First-principles data

formula	symmetry	method	result
Nb₂V₄N₃	C2	HSE	volume of the conventional unit cell 201.3 Å³; number of formula units Z 2
Mn₂Co₃Si	P3̄m1	MACE-MPA-0 (machine-learned potential)	volume of the conventional unit cell 67.83 Å³; number of atoms in the cell 6